Calculations on As2CaCePt2 [P-3m1] with r2SCAN yield a number of electrons in occupied 4s states per As atom of 1.6, a normalized first moment of the occupied As 4s projected density of states about EF of -11.46 eV, a number of electrons in occupied 4p states per As atom of 3.9 and a normalized first moment of the occupied As 4p projected density of states about EF of -3.36 eV.
Calculations on Al6GeRu5 [Immm] with r2SCAN yield a worst-axis resistivity scaling figure of merit ρ0 × λ of 27.9 ×10⁻¹⁶ Ω m².
Calculations on Ti3Ge(101) deposited on LaPd3(111) with r2SCAN+rVV10 yield a W_sep of 2.90 J m⁻², a smallest cross-interface atomic separation of 2.43 angstrom and a V_CPD of 0.05 eV.
With r2SCAN with spin–orbit coupling, we obtain for p-type transport in Ca5Ge3O11 [P-1] (remark: The holes are so heavy that they may hop rather than move in bands, which the calculation assumes) a (S²σ/τ)_max at T = 300 K of 5.4 ×10¹⁰ W/(m K² s), a (S²σ/τ)_max at T = 600 K of 6.5 ×10¹⁰ W/(m K² s) and a (S²σ/τ)_max at T = 900 K of 7.7 ×10¹⁰ W/(m K² s).
Calculations on AuPt2S4 [P2/m] with r2SCAN yield a shortest Pt–S distance of 2.33 angstrom and a shortest Au–S distance of 2.39 angstrom.
With r2SCAN, we obtain for Be3Cr3Pt3Ru4V [P4mm] a V/N of 12.6 Å³/atom.
Calculations on In3Mg5Sr2 [Ibam] with r2SCAN yield a strontium 4d density of states at the Fermi energy per eV per strontium atom of 0.64, an indium 5s density of states at the Fermi energy per eV per indium atom of 0.033 and an indium 5p density of states at the Fermi energy per eV per indium atom of 0.96.
Calculations on p-type transport in Cu2Mg3P4Zn2 [P-3m1] with HSE06 with spin–orbit coupling yield a (S²σ/τ)_max at T = 300 K of 8.5 ×10¹⁰ W/(m K² s), a (S²σ/τ)_max at T = 600 K of 17 ×10¹⁰ W/(m K² s) and a (S²σ/τ)_max at T = 900 K of 22 ×10¹⁰ W/(m K² s).
With PBEsol+DMFT, we obtain for Al3NiRh2 [P4/mmm] a maximum dynamically screened moment of a d shell in the paramagnetic state of 0.081 μ_B, a largest instantaneous d-shell magnetic moment of 1.114 μ_B and a quasiparticle mass enhancement of 1.149.
With HSE06, we obtain for C5NbZr4 [R-3m] a near-Fermi-level density of states (DOS, window half-width ≈ 0.4 eV) of 0.177 states/eV per atom.
With r2SCAN with HSE06 band edges, we obtain for Mg on Ga's site in ScGa7N8 [Cm] (site 4b at 0.25 0.25 0.5, in the growth that favours it most) (remark: further charges may be stable) a formation energy (EF = Eg/2) of 0.91 eV.
Calculations on Zr2ON2 [P1] with r2SCAN shifted to the HSE06 gap yield a 589 nm refractive index along an indicatrix axis inclined at 52° to a of 2.67, an index of refraction at 36° to the b-axis for a wavelength of 589 nm of 2.69 and a 589 nm refractive index for polarization 39° off the c-axis of 2.72.
With r2SCAN+rVV10, we obtain for AgCl8H2Ru [P-1] a H-site Vzz of 1.90 ×10²¹ V/m², an asymmetry parameter of the electric field gradient at H of 0.05, an absolute value of the nuclear quadrupole coupling constant of hydrogen of 0.131 MHz and a highest pure quadrupole resonance frequency of hydrogen of 0.100 MHz.
With r2SCAN+rVV10 shifted to the HSE06 gap, we obtain for C6H9N3S3 [P63/m] an energy at which direct absorption first reaches 1 per micrometre of 4.00 eV, a computed energy difference ΔE (absorption onset minus band gap) of 0.00 eV, an energy at which direct absorption first reaches 10 per micrometre of 4.08 eV, a coefficient of direct absorption for 589 nm light of 0.00 per μm and an ideal PCE at 0.5 μm absorber thickness (direct transitions only) of 0.0 %.
With r2SCAN+rVV10 with HSE06 band edges, we obtain for Li_{Zn} in MgSe2Zn [Pna21] (remark: further charges may be stable) an acceptor ionization energy (0/-) of 0.55 eV and a (0/-) CTL below the CBM of 2.58 eV.
With r2SCAN, we obtain for Au8Cu2Sc [C2/m] an avg. Bader vol. (Sc) of 10.0 Å3, an avg. Bader vol. (Cu) of 11.4 Å3 and an avg. Bader vol. (Au) of 18.8 Å3.
With PBEsol, we obtain for Ag2O6PV [C2/m] (at 4 GPa) a static k value of 17.3.
With HSE06, we obtain for a (10-2)-oriented surface of O8P2Sn3 [P21/c] (O termination above O and 2 Sn, from the bulk band edges) a surface ionization potential (IP) of 6.70 eV.
Calculations on Al5Cu4Rh [C2/m] (under biaxial strain of +1.5% in the (010) plane) with r2SCAN+rVV10 yield a near-Fermi-level density of states (DOS, window half-width ≈ 0.2 eV) of 0.267 states/eV per atom, an E_strain of 5.216 meV/atom and an average in-plane stress (tensile positive) of 3.982 GPa.
Calculations on FeK2Li3O4 [P21/c] with r2SCAN+U yield a number of electrons in occupied 3p states per K atom of 5.9, an occupied K 3p band center relative to the valence band maximum of -12.97 eV, a number of electrons in occupied 3d states per Fe atom of 5.8, an occupied Fe 3d band center relative to the valence band maximum of -4.71 eV, a number of electrons in occupied 2p states per O atom of 5.3 and an occupied O 2p band center relative to the valence band maximum of -1.80 eV.
With r2SCAN, we obtain for Mg2InNbO6 [R3] a number of electrons in occupied 2p states per O atom of 5.1 and an occupied O 2p band center relative to the valence band maximum of -1.95 eV.
Calculations on Y6ZnIn2 [P-62m] with r2SCAN yield an avg. Bader vol. (Y) of 21.9 Å3, an avg. Bader vol. (Zn) of 37.4 Å3 and an avg. Bader vol. (In) of 44.1 Å3.
With r2SCAN+rVV10 shifted to the HSE06 gap, we obtain for C20H11Br2NO2 [P-1] a zero-frequency electronic refractive index of 1.95, an electronic dielectric constant of 3.79, a refractive index at 589 nm of 2.09, a long-wavelength refractive-index anisotropy of 0.571, a Δn(589 nm) of 0.719 and an energy at which direct absorption first reaches 1 per micrometre of 2.58 eV.
With HSE06, we obtain for Sr_{K} in FK3O4Se [I4/mcm] (site multiplicity 8, Wyckoff letter h, frac. coords 0.19 0.69 0) (remark: further charges may be stable) a (+/-) CTL above the VBM of 5.17 eV and a (+/-) CTL below the CBM of 1.04 eV.
With HSE06, we obtain for a (10-11)-oriented surface of Ba3O4Zn [R-3c] (a half layer of O termination above Ba, from the bulk band edges) a surface ionization potential (IP) of 4.65 eV.
Calculations on Ba4O3(OH)2 [P-3m1] with r2SCAN yield a rigidity modulus of 14 GPa and a Young modulus of 38 GPa.
With r2SCAN, we obtain for Co2S6Ta9 [P-62m] a V/N of 17.8 Å³/atom.
With r2SCAN+U shifted to the HSE06 gap, we obtain for CuMn2Ti3(PO4)6 [P1] a 589 nm refractive index for polarization 55° off the c-axis of 1.76, a 589 nm refractive index for polarization 38° off the c-axis of 1.77 and a 589 nm refractive index along an indicatrix axis inclined at 24° to a of 1.79.
Calculations on AgAl3Sc2 [P-6m2] with r2SCAN yield an Im ε_inter at ħω = 0.5 eV of 99, an Im ε_inter at ħω = 0.75 eV of 31, an Im ε_inter at ħω = 1 eV of 18, an Im ε_inter at ħω = 1.25 eV of 16, an Im ε_inter at ħω = 1.5 eV of 18 and an Im ε_inter at ħω = 2 eV of 15.
With r2SCAN, we obtain for CsO6Se2Sm [C2/c] a V/N of 17.6 Å³/atom.
With r2SCAN, we obtain for Sr2Au3InGe4 [P-4m2] an avg. Bader vol. (Sr) of 19.1 Å3, an avg. Bader vol. (Au) of 26.2 Å3, an avg. Bader vol. (In) of 21.6 Å3 and an avg. Bader vol. (Ge) of 20.8 Å3.
With HSE06+D3, we obtain for AlLiSeTe [Cc] a net spin moment of 0.00 Bohr magnetons per atom.